Calculated properties

| formula | symmetry | case | method | remark | result |
|---|---|---|---|---|---|
| Li₂SrGeS₄ | I-42m, #121 | F on the S site (F_S), under the most favorable growth conditions for the defect | r²SCAN with HSE06 band edges | - | formation energy with Fermi level at valence band top (charge +1) -0.12 eV; formation energy with Fermi level at valence band top (charge 0) 2.03 eV; formation energy with Fermi level at valence band top (charge -1) 3.96 eV |
| Ag₂HgGeTe₂S₂ | C2, #5 | Ni on the Ge site (Ni_Ge), under the most favorable growth conditions for the defect | r²SCAN+rVV10 with HSE06 band edges | further charges may be stable | formation energy with Fermi level at valence band top (charge 0) 1.18 eV; formation energy with Fermi level at valence band top (charge -1) 1.71 eV; formation energy with Fermi level at valence band top (charge -2) 2.56 eV; formation energy with Fermi level at valence band top (charge -3) 4.25 eV |